Calculated properties

Ca1 Nb1 O6 Sr2 (P2₁/c) by r²SCAN -> calculated whole band gap of the insulating spin 4.47 eV
C₁₂H₁₃NO₃ (P2₁) by r²SCAN+rVV10 -> volume 8.7 Å³/atom
Ga2AlN3 (Imm2), (010) surface, ending in GaN over AlN, from the bulk band edges by r²SCAN -> surface ionization energy 6.23 eV
Ag4 P2 S7 (C2/c) by r²SCAN -> mean electron mass 0.89 m_e
SnGeSe2 (Pmc21), temperature: 600, bands: hse06, doping: 19 by Boltzmann transport at a constant relaxation time (r²SCAN's bands fitted to HSE06's, with spin-orbit coupling) -> Seebeck coefficient with 10¹⁹ holes per cm³ at 600 K from the bands alone 409 μV/K, conductivity mass with 10¹⁹ holes per cm³ at 600 K 0.62 mₑ, complexity factor with 10¹⁹ holes per cm³ at 600 K 2.7, peak power factor with holes at 600 K for 10 fs 25.8 μW/(cm K²), peak power factor with holes at 600 K for 10 fs along the best axis 39.2 μW/(cm K²), ratio of the best axis's peak power factor with holes at 600 K to the worst axis's at that doping 2.8
Cr1 Mo1 O6 Si1 (P4₂nm) by r²SCAN+U -> distance to the next valence band of its spin 0.43 eV
Cr4 In1 Mn1 S8 (F4̄3m), absolute temperature 300 K by r²SCAN -> median free path (heat carriers) 130 nm, median speed (heat carriers) 2.9 km/s, median lifetime (heat carriers) 37 ps
Al8 Co1 Hf2 (P4/mmm) by r²SCAN -> quadrupole coupling size (Co) 29.0 MHz, highest NQR line (Co) 6.21 MHz
Am1 Li3 Te3 (R3̄) by r²SCAN+rVV10 -> states at Fermi level with spin-orbit coupling 0.62 per eV per atom
amorphous Se₆₆Sb₁₉As₁₅ by r²SCAN+rVV10 (remark: a learned potential made the glass) -> density 4.84 g/cm³
As2 Ge1 Li2 Sn1 (P1) by WC -> calculated band gap 0.00 eV
C4 Nb1 Ti3 (I4/mmm) by r²SCAN -> logarithmic mean energy of the phonons that couple 42.7 meV, London penetration depth without defects in r2SCAN 46 nm, coherence length without defects in r2SCAN 660 nm, product of λ and the phonons' mean square energy in r2SCAN 1170 meV²
zinc-blende BeTe(110) on tetragonal ZnSnP₂(110) by r²SCAN+rVV10 with HSE06 band edges (remark: not checked against measurements) -> valence offset (film less substrate) 0.11 eV, conduction offset (film less substrate) 0.77 eV
F6 Ge1 Zr1 (P2/c), electron carriers by HSE06 with spin–orbit coupling -> Seebeck coefficient at 300 K (doping 1e+18 per cm³) -699 μV/K, Seebeck coefficient at 300 K (doping 1e+19 per cm³) -501 μV/K, Seebeck coefficient at 300 K (doping 1e+20 per cm³) -306 μV/K, Seebeck coefficient at 300 K (doping 1e+21 per cm³) -128 μV/K
In3 La3 Pt2 (P6̄2m) by GGA-PBEsol -> lattice constant a 7.782 Å, lattice constant c 3.885 Å
Fe2 Rh1 Ti1 (F4̄3m) by r²SCAN -> energy of formation -0.35 eV/atom